Computed values

tetragonal intermetallic Sc2PtGa2 [P4/mbm] / r2SCAN / formation energy relative to the convex hull: 40 meV per atom / E_coh: 4.82 eV atom⁻¹ / D(EF): 0.55 per eV per atom / Sommerfeld constant without mass enhancement: 6.45 mJ/(mol K²) / mass density: 7.93 g/cm^3 / formation energy with SOC: -0.932 eV atom⁻¹
monoclinic AlAgTeSe [Cc] / r2SCAN+rVV10 / lattice vibrational entropy at 50 K: 31.6 J/(mol K) / lattice vibrational entropy at 100 K: 69.2 J/(mol K) / lattice vibrational entropy at 200 K: 122.8 J/(mol K) / lattice vibrational entropy at 298 K: 158.8 J/(mol K) / lattice vibrational entropy at 600 K: 226.0 J/(mol K) / lattice vibrational entropy at 1000 K: 276.4 J/(mol K)